Hf0.69Nb0.25Bi0.06O2.095 glass was studied in r2SCAN+rVV10 (remark: a learned potential made the glass; this method failed its lab check; its conductivities tend to be low), where its thermal conductivity (Allen-Feldman, 300 K) equals 0.747 W/(m·K) and its thermal diffusivity κ/(ρc) at 300 K equals 0.312 mm²/s.
Al0.54Y0.24Si0.17B0.05O1.585 glass was studied in r2SCAN+rVV10 (remark: a learned potential made the glass; this method failed its lab check; its conductivities tend to be low), where its thermal conductivity (Allen-Feldman, 300 K) equals 0.986 W/(m·K) and its thermal diffusivity κ/(ρc) at 300 K equals 0.435 mm²/s.
Within r2SCAN+rVV10, amorphous Si45Y35B20 oxide (remark: a learned potential made the glass; this method failed its lab check; its conductivities tend to be low) is found to have a thermal conductivity (Allen-Feldman, 300 K) of 0.718 W/(m·K) and a thermal diffusivity κ/(ρc) at 300 K of 0.345 mm²/s.
Within r2SCAN+rVV10, As18Se82 glass (remark: a learned potential made the glass; this method failed its lab check; its conductivities tend to be low) is found to have a thermal conductivity (Allen-Feldman, 300 K) of 0.141 W/(m·K) and a thermal diffusivity κ/(ρc) at 300 K of 0.109 mm²/s.
SiAlOxNy glass (Si:Al = 87:13, O:N = 57:43) was studied in r2SCAN+rVV10 (remark: a learned potential made the glass; this method failed its lab check; its conductivities tend to be low), where its thermal conductivity (Allen-Feldman, 300 K) equals 1.10 W/(m·K) and its thermal diffusivity κ/(ρc) at 300 K equals 0.562 mm²/s.
Within r2SCAN+rVV10, S48Sb5Te47 glass (remark: a learned potential made the glass; this method failed its lab check; its conductivities tend to be low) is found to have a thermal conductivity (Allen-Feldman, 300 K) of 0.147 W/(m·K) and a thermal diffusivity κ/(ρc) at 300 K of 0.116 mm²/s.
Within r2SCAN+rVV10, Al0.36Ge0.3Zr0.19La0.15O1.745 glass (remark: a learned potential made the glass; this method failed its lab check; its conductivities tend to be low) is found to have a thermal conductivity (Allen-Feldman, 300 K) of 0.849 W/(m·K) and a thermal diffusivity κ/(ρc) at 300 K of 0.369 mm²/s.
HfAlSiZrOxNy glass (Hf:Al:Si:Zr = 44:29:17:10, O:N = 81:19) was studied in r2SCAN+rVV10 (remark: a learned potential made the glass; this method failed its lab check; its conductivities tend to be low), where its thermal conductivity (Allen-Feldman, 300 K) equals 0.770 W/(m·K) and its thermal diffusivity κ/(ρc) at 300 K equals 0.333 mm²/s.